compound  space group  case  theory  remark  electron effective mass [electron masses]
C6N3S2F8  P-1  -  r²SCAN+rVV10  -  4.70
SnTiY2O7  Imma  -  DFT (r2SCAN)  -  2.30
BiSb3Te4S2  Pm  -  HSE06+D3(BJ)  doubtful: the gap is so narrow that the bands may be inverted  0.08
SrRaP6  Cm  -  DFT (r2SCAN)  -  0.26
RbLi2AsI6  R-3  -  r²SCAN+rVV10  -  3.10
AuTeCl7  P-1  -  r²SCAN+rVV10  -  1.50
C4H5N3O2  P1  +1.5% uniaxial strain along [100]  r²SCAN+D3(BJ)  doubtful  2.62
C24H28O11S2  C2  -  r²SCAN+rVV10  -  6.80
In2Ba3As4  C2/c  -  r²SCAN+rVV10  -  0.31
AmPO4 monazite  -  -  DFT (r2SCAN)  -  20.00
In6S2OSe6  Imm2  -  DFT-PBEsol  -  0.13
Li6NBr3  P21/c  -  DFT (r2SCAN)  -  0.38